{"formula": "Y4SbAs2P", "sg": "P2/m", "xc": "HSE06", "theoretical band gap with SOC [eV]": 0.00}
{"formula": "MoS1.486Se0.514", "sg": "R3m", "case": "random alloy", "xc": "HSE06", "theoretical band gap with SOC [eV]": 1.45, "theoretical minimum direct band gap over the sampled k-points [eV]": 2.07, "theoretical bowing parameter b of the energy gap [eV]": -0.10}